Ba₂AsN₂ (space group C2/m) by r²SCAN+rVV10 => number of 5p electrons per barium atom in filled states 6.0, VBM-referenced center of mass of the occupied Ba 5p partial DOS -13.27 eV, number of 4s electrons per arsenic atom in filled states 1.8, VBM-referenced center of mass of the occupied As 4s partial DOS -8.80 eV, number of 4p electrons per arsenic atom in filled states 4.8, VBM-referenced center of mass of the occupied As 4p partial DOS -0.83 eV
lithium peroxide (Li₂O₂) (space group P6̄2m), point defect V_Li, 3g position (0.64, 0, 0.5), host decomposition products as atomic reservoirs by r²SCAN with HSE06 band edges (remark: further charges may be stable) => defect formation energy of the 0 charge state for E_F at the valence band edge 0.07 eV, defect formation energy of the -1 charge state for E_F at the valence band edge 1.94 eV
copper(I) tetrafluoroborate (CuBF₄) (space group I4̄) by HSE06 hybrid DFT => volume 16 Å³/atom
Ni₅Co₄FeMn₂ (space group Pmm2), +3% (001) biaxial strain, out-of-plane dimension fixed by GGA-PBEsol (remark: doubtful) => ΔE vs. the undeformed cell 24.05 meV per atom
Ac₂TbCs₃Se₆ (space group C2/m) by r²SCAN+rVV10 shifted to the HSE06 gap => static refractive index n(0) 2.20, high-frequency dielectric constant ε_∞ 4.83, real refractive index (589 nm) 2.32, long-wavelength Δn 0.071, birefringence at a wavelength of 589 nm 0.096, V_d 12
PtSc₂Si (space group P2₁/m) by r2SCAN meta-GGA => number of 3d electrons per scandium atom in filled states 1.8, occupied Sc 3d band center relative to the Fermi level -2.28 eV, number of 5d electrons per platinum atom in filled states 8.9, occupied Pt 5d band center relative to the Fermi level -3.97 eV, number of 3p electrons per silicon atom in filled states 3.4, occupied Si 3p band center relative to the Fermi level -2.70 eV
CsNpS₂O₈ (space group P2₁/c) by r²SCAN+U => spin splitting between the valence band edges 2.37 eV, energy separation between the spin-up and spin-down conduction band minima 0.82 eV
AuCu₃La₂ (space group Fmmm) by r2SCAN meta-GGA => interband part of Im ε(ω) at a photon energy of 3 eV 8.6, interband part of Im ε(ω) at a photon energy of 5 eV 5.0
Si₁₁C (space group P3m1), point defect Ge_C, 1 in every 4 substituted by GFN1-xTB (tight binding) => average DOS within approximately ±0.4 eV of the Fermi level 0.122 states/eV per atom
InZn₃Ba₂ (space group Fmmm) by r2SCAN meta-GGA => number of 5p electrons per barium atom in filled states 6.0, occupied Ba 5p band center relative to the Fermi level -13.94 eV, number of 3d electrons per zinc atom in filled states 10, occupied Zn 3d band center relative to the Fermi level -7.34 eV, number of 5s electrons per indium atom in filled states 1.7, occupied In 5s band center relative to the Fermi level -5.18 eV
Ni₂MgGe (space group Cmcm) by r2SCAN meta-GGA => real permittivity ε′ at 633 nm -1.7, imaginary part of the dielectric constant at a wavelength of 633 nm 20
Tl2Pm2US6 (space group C2/m) by r²SCAN+rVV10 => hole effective mass along the b axis 14 m₀, hole eff. mass (12° from [101]) 30 m₀, hole eff. mass (6° from [101̄]) 41 m₀